{"formula": "Ga2TeSe", "sg": "R3m", "xc": "LDA", "unit cell volume (hexagonal axes, 12 atoms) [Å³]": 313.5}
{"formula": "Ca2 Cd3 Se6 Sr1", "sg": "C2", "xc": "r2SCAN", "cell volume (Z = 2) [Å³]": 609.3}
{"formula": "Cr1 F6 Nb1", "sg": "I4/mmm", "xc": "r2SCAN", "conventional cell volume (Z = 2) [Å³]": 273.6}
{"formula": "In3GaBN5", "sg": "R3m", "xc": "PET-OMat-S (machine-learned potential)", "unit-cell volume (hexagonal axes, 30 atoms) [Å³]": 396.6}
{"formula": "Cu1 Ga3 Li2", "sg": "P3m1", "xc": "r2SCAN", "cell volume V [Å³]": 169.9, "number of atoms in the cell": 12}
{"formula": "Fe2 Sb1 Zr1", "sg": "Fm-3m", "xc": "r2SCAN", "cell volume [Å³]": 248.3, "number of atoms in the cell": 16}
{"formula": "Al5 O3 Sb3", "sg": "Pmm2", "xc": "LDA", "unit cell volume (Z = 1) [Å³]": 243.2}
{"formula": "Tl2Ga2Se3Te", "sg": "P3m1", "xc": "rev-vdW-DF2", "cell volume V [Å³]": 469.1, "number of atoms in the cell": 16}
{"formula": "Na2 Pb2 Se3", "sg": "C2/m", "xc": "PBEsol", "unit cell volume (14 atoms) [Å³]": 448.9, "volume per atom [Å³]": 32.07}
{"formula": "CsRbK2Pt2Te4", "sg": "C2", "xc": "AM05", "cell volume V [Å³]": 695.6, "number of atoms in the cell": 20}
{"formula": "In2 Pd6 Sc3 Y1", "sg": "Immm", "xc": "r²SCAN+D3(BJ)-ATM", "cell volume [Å³]": 431.3, "number of formula units Z": 2}
{"formula": "mariinskite (beryllium chromite)", "xc": "PBE+U", "cell volume V (28 atoms) [Å³]": 266.8, "volume per atom [Å³]": 9.530}
{"formula": "S1 Se1 Sn1", "sg": "P-3m1", "xc": "HSE06+D3(BJ)", "cell volume [Å³]": 138.9, "number of atoms in the cell": 6, "volume per atom [Å³]": 23.15}
{"formula": "NaSbO3", "sg": "Cmcm", "xc": "MACE-MPA-0+D3(BJ) (machine-learned potential)", "unit-cell volume [Å³]": 461.7, "number of atoms in the cell": 40}
{"formula": "Bi1 La3 Se2", "sg": "P-3m1", "xc": "vdW-DF2", "unit-cell volume (Z = 1) [Å³]": 203.3}
{"formula": "Ga3 Ni3 Zn1", "sg": "R-3m", "xc": "r2SCAN", "unit cell volume (hexagonal axes, Z = 3) [Å³]": 275.5, "volume per atom [Å³]": 13.12}
{"formula": "As3 Sn1 Zn2", "sg": "Cm", "xc": "PBEsol", "remark": "doubtful: it relaxed to a cell whose proportions differ from the given one's by over 8%", "volume of the unit cell (Z = 2) [Å³]": 286.4}
{"formula": "Cu16 O24 Pb1 Si7", "sg": "Pm", "xc": "B3LYP", "cell volume V [Å³]": 661.0, "number of atoms in the cell": 48, "volume per atom [Å³]": 13.77}
{"formula": "In9 Rh2", "sg": "P21/c", "xc": "r2SCAN", "conventional cell volume (22 atoms) [Å³]": 482.2}
{"formula": "ScAl2CON", "sg": "P63mc", "xc": "r2SCAN", "volume of the unit cell (12 atoms) [Å³]": 133.9}
{"formula": "LaZn2Al2", "sg": "I4/mmm", "xc": "r2SCAN", "volume of the conventional unit cell [Å³]": 197.5, "number of atoms in the cell": 10}
{"formula": "Fe4 K1 Mn1 O9 Rb1", "sg": "Cmcm", "xc": "r²SCAN+U", "volume of the conventional unit cell (Z = 4) [Å³]": 847.4, "volume per atom [Å³]": 13.24}
{"formula": "Al5 Pr1 Pt2", "sg": "Immm", "xc": "r2SCAN", "volume of the conventional unit cell (16 atoms) [Å³]": 294.6}
{"formula": "La3 Mg1", "sg": "Pm-3m", "xc": "PBEsol", "volume of the unit cell (4 atoms) [Å³]": 127.4}
{"formula": "NaMgP", "sg": "P4/nmm", "xc": "LAK", "unit cell volume [Å³]": 125.5, "number of formula units Z": 2}
{"formula": "arsenopyrite-type rhodium diphosphide", "sg": "P21/c", "xc": "PBEsol", "cell volume V [Å³]": 174.3, "number of formula units Z": 4}
{"formula": "Cl9 In5", "sg": "R-3c", "xc": "PET-OMAD-S (machine-learned potential)", "volume of the conventional unit cell (hexagonal axes) [Å³]": 2265, "number of formula units Z": 6}
{"formula": "Al1 In1 O3", "sg": "R-3c", "xc": "PBE", "cell volume (hexagonal axes, 30 atoms) [Å³]": 308.4, "volume per atom [Å³]": 10.28}
{"formula": "Ga1 Ir1 Rh1 Ti1", "sg": "I-4m2", "xc": "PBEsol", "volume of the conventional unit cell [Å³]": 111.9, "number of formula units Z": 2}
{"formula": "Al1 Cu1 In1", "sg": "Ima2", "xc": "vdW-DF", "cell volume (12 atoms) [Å³]": 228.6, "volume per atom [Å³]": 19.05}
{"formula": "Co1 Fe1", "sg": "R-3m", "xc": "EAM (force field)", "cell volume (hexagonal axes) [Å³]": 67.76, "number of atoms in the cell": 6}
{"formula": "S1 Zn1 Zr1", "sg": "P4/nmm", "xc": "HSE06", "conventional cell volume [Å³]": 106.9, "number of atoms in the cell": 6}